Compound & Space group & Theory & Remark & net magnetization [Bohr magnetons per atom] \\
\hline
TaCo5 & Cmmm & optB88-vdW & - & 0.78 \\
K3Cu2CoF9 & P4/mmm & r2SCAN+U & - & 0.07 \\
Ag2BeSiTe4 & I-4 & r2SCAN+rVV10 & - & 0.00 \\
Fe4CoNi & P2/m & HSE06 & - & 2.60 \\
DyIr3B2 & P6/mmm & r²SCAN & 4f moments left out & 0.00 \\
MgMn6O12 & Cc & r2SCAN+U & - & 0.00 \\
Ti2NbGa2 & P4/mbm & r²SCAN & - & 0.00 \\
LaCrSeO6 & P-31c & r2SCAN+U & - & 0.00 \\